| compound | space group | method | remark | result |
|---|---|---|---|---|
| ZrPd3Si2 | P6/mmm | DFT (r2SCAN) | - | unit cell volume 95.60 Å³; number of formula units Z 1 |
| Pt-Co-Ni compound Pt10CoNi | #10 | EAM (force field) | not the ground state | unit cell volume 175.9 Å³; number of atoms in the cell 12 |
| magnesium germanium arsenide (MgGeAs2) | #33 | DFT (r2SCAN) | - | conventional cell volume 395.8 Å³; number of atoms in the cell 16 |
| potassium cadmium chloride K3Cd2Cl7 | #139 | DFT (PBEsol) | - | unit cell volume 680.0 Å³; number of formula units Z 2 |
| arsenic (As) | #166 | DFT (LDA) | - | unit cell volume (hexagonal axes, 12 atoms) 269.7 Å³ |
| gallium indium oxide GaInO3 | #161 | DFT (PBE) | - | volume of the unit cell (hexagonal axes) 345.5 Å³; number of formula units Z 6 |
| hafnium tantalum carbide HfTaC | #156 | DFT (r2SCAN) | - | conventional cell volume 44.73 Å³; number of formula units Z 1; volume per atom 14.91 Å³ |
| LaIrSiO | #129 | HSEsol | - | cell volume V 128.4 Å³; number of atoms in the cell 8 |
| zinc aluminum selenide (ZnAl2Se4) | #12 | DFT (r2SCAN) | - | unit-cell volume (14 atoms) 287.4 Å³ |
| YCr2B6 | Immm | SevenNet-l3i5 (machine-learned potential) | - | unit cell volume (Z = 2) 165.6 Å³ |
| SiSn | #69 | SevenNet-0 (machine-learned potential) | - | unit cell volume 468.3 Å³; number of formula units Z 8 |
| rubidium nickel iron arsenide RbNiFeAs2 | #119 | SevenNet-0 (machine-learned potential) | - | conventional cell volume (Z = 2) 210.2 Å³ |
| Zr3SiO8 | P4/mmm | SevenNet-l3i5 (machine-learned potential) | - | unit cell volume 126.1 Å³; number of atoms in the cell 12 |
| Hg6SeS2Te3 | #157 | PET-OMat-S (machine-learned potential) | - | cell volume V 390.4 Å³; number of formula units Z 1 |
| Hf5TaN6 | C2/m | DFT (r2SCAN) | - | unit cell volume 274.1 Å³; number of formula units Z 2 |
| SbRhF6 | #148 | WC | - | volume of the unit cell (hexagonal axes) 370.6 Å³; number of formula units Z 3 |
| CuIn2PSe2 | I-4m2 | DFT (r2SCAN) | - | cell volume V (Z = 2) 299.8 Å³ |
| AgInSSe | P3m1 | PBE+D3(BJ) | - | unit cell volume 105.2 Å³; number of atoms in the cell 4 |
| In-Fe-Ir compound InFeIr2 | #225 | DFT (r2SCAN) | - | cell volume 244.3 Å³; number of formula units Z 4 |
| beryllium lithium bromide BeLi2Br4 | #121 | hybrid DFT (HSE06) | - | unit cell volume 373.8 Å³; number of atoms in the cell 14 |
| hafnium gallium telluride Hf5GaTe2 | #140 | DFT (PBE) | - | unit cell volume (Z = 4) 666.2 Å³ |
| CaMg2H6 | P4/mmm | r2SCAN+D3(BJ)-ATM | - | cell volume (Z = 1) 104.1 Å³ |
| calcium palladium arsenide CaPdAs2 | #63 | DFT (r2SCAN) | - | conventional cell volume 333.2 Å³; number of atoms in the cell 16 |
| Ni-Cu-Zn compound Ni2Cu5Zn5 | #12 | DFT (r2SCAN) | - | cell volume (24 atoms) 288.5 Å³; volume per atom 12.02 Å³ |
| niobium tungsten boride NbW2B6 | #166 | HISS | - | unit cell volume (hexagonal axes, 27 atoms) 235.9 Å³; volume per atom 8.738 Å³ |
| TaNbO5 | I4mm | MACE-MPA-0 (machine-learned potential) | - | unit cell volume (Z = 2) 271.7 Å³; volume per atom 19.41 Å³ |
| C9H6FeO8 | P-1 | r2SCAN+D3(BJ) | - | volume of the unit cell 550.0 Å³; number of formula units Z 2 |
| yttrium phosphide Y6P5 | #12 | r2SCAN+rVV10 | - | unit cell volume 534.6 Å³; number of atoms in the cell 22; volume per atom 24.30 Å³ |
| Mg3TiSe5 | P-4m2 | r2SCAN+rVV10 | - | unit-cell volume 220.6 Å³; number of formula units Z 1 |
| BaCu2SiTe3Se | #8 | vdW-DF2 | doubtful: it relaxed to a cell whose proportions differ from the given one's by over 8% | unit-cell volume 510.0 Å³; number of formula units Z 2 |
| Cd2SbAs3 | C2 | r2SCAN+rVV10 | - | unit cell volume 315.1 Å³; number of atoms in the cell 12 |
| Cd5S2Se2Te | #44 | Stillinger-Weber (force field) | - | volume of the unit cell 552.7 Å³; number of atoms in the cell 20 |